compound & space group & method & remark & result \\
\hline
Na2Al2Si3O10·2H2O & Fdd2 & r2SCAN & signs depend on the cell's orientation & SHG coefficient d31 -0.17 pm/V; SHG coefficient d32 0.13 pm/V; SHG coefficient d33 0.05 pm/V \\
Be2(BO3)(OH)·H2O & P1, No. 1 & r2SCAN & signs depend on the cell's orientation & SHG coefficient d12 -0.68 pm/V; SHG coefficient d11 0.64 pm/V; SHG coefficient d22 -0.63 pm/V; SHG coefficient d16 -0.36 pm/V; SHG coefficient d31 -0.32 pm/V; SHG coefficient d32 0.08 pm/V \\
ZnAl2SeS3 & P1 & r2SCAN & signs depend on the cell's orientation & SHG coefficient d14 -8.33 pm/V; SHG coefficient d13 -1.26 pm/V; SHG coefficient d31 1.21 pm/V; SHG coefficient d11 -0.90 pm/V; SHG coefficient d33 -0.79 pm/V; SHG coefficient d23 -0.53 pm/V \\
BeCN2 & I-42d & r2SCAN & signs depend on the cell's orientation & SHG coefficient d14 0.21 pm/V \\
MoSe6W2 & P3m1, No. 156 & r2SCAN & signs depend on the cell's orientation & SHG coefficient d22 1.75 pm/V; SHG coefficient d33 0.94 pm/V; SHG coefficient d31 -0.75 pm/V \\
CsLiSO3·2H2O & Cm, No. 8 & r2SCAN & signs depend on the cell's orientation & SHG coefficient d11 -1.20 pm/V; SHG coefficient d12 0.93 pm/V; SHG coefficient d32 0.61 pm/V; SHG coefficient d31 -0.44 pm/V; SHG coefficient d13 -0.10 pm/V; SHG coefficient d33 0.02 pm/V \\
AgSeTeY & P2_1, No. 4 & r2SCAN & signs depend on the cell's orientation & SHG coefficient d22 -51.5 pm/V; SHG coefficient d16 19.7 pm/V; SHG coefficient d23 -15.6 pm/V; SHG coefficient d14 2.12 pm/V \\
Ba3O12SrTi4 & I4mm, No. 107 & r2SCAN & signs depend on the cell's orientation & SHG coefficient d31 -10.3 pm/V; SHG coefficient d33 -10.2 pm/V \\
CuAlCl4 & Pna21 & r2SCAN & signs depend on the cell's orientation & SHG coefficient d33 -1.60 pm/V; SHG coefficient d32 0.82 pm/V; SHG coefficient d31 0.65 pm/V \\
CdCu2Se4Si & I-42m, No. 121 & r2SCAN & signs depend on the cell's orientation & SHG coefficient d14 -39.3 pm/V \\
Al11NO15 & P1, No. 1 & r2SCAN & signs depend on the cell's orientation & SHG coefficient d32 0.04 pm/V; SHG coefficient d13 -0.02 pm/V; SHG coefficient d14 0.01 pm/V; SHG coefficient d11 -0.01 pm/V \\
Ag3FO4Se & P-43m, No. 215 & r2SCAN & signs depend on the cell's orientation & SHG coefficient d14 -9.21 pm/V \\
ZrSeS & P3m1 & r2SCAN & signs depend on the cell's orientation & SHG coefficient d22 68.8 pm/V; SHG coefficient d33 -19.3 pm/V; SHG coefficient d31 14.6 pm/V \\
orthorhombic perovskite BaO3Ti & - & r2SCAN & signs depend on the cell's orientation & SHG coefficient d33 17.5 pm/V; SHG coefficient d31 12.3 pm/V; SHG coefficient d32 5.05 pm/V \\
Au3Sb4Y3 & I-43d, No. 220 & r2SCAN & signs depend on the cell's orientation & SHG coefficient d14 146 pm/V \\
RbAg3Cd(CN)6 & P312 & r2SCAN & signs depend on the cell's orientation & SHG coefficient d22 -0.14 pm/V \\
Ag2S3Te & Cc, No. 9 & r2SCAN & signs depend on the cell's orientation & SHG coefficient d12 36.9 pm/V; SHG coefficient d13 33.8 pm/V; SHG coefficient d11 -24.2 pm/V; SHG coefficient d33 -21.0 pm/V; SHG coefficient d31 -12.1 pm/V; SHG coefficient d32 5.02 pm/V \\
O11Ta2W2 & C2, No. 5 & r2SCAN & signs depend on the cell's orientation & SHG coefficient d16 -5.47 pm/V; SHG coefficient d22 2.78 pm/V; SHG coefficient d14 1.01 pm/V; SHG coefficient d23 0.53 pm/V \\
Na(N2H4)2(BH4) & Cc & r2SCAN & signs depend on the cell's orientation & SHG coefficient d11 -0.16 pm/V; SHG coefficient d12 0.14 pm/V; SHG coefficient d13 -0.09 pm/V; SHG coefficient d31 0.08 pm/V; SHG coefficient d33 -0.08 pm/V; SHG coefficient d32 -0.07 pm/V \\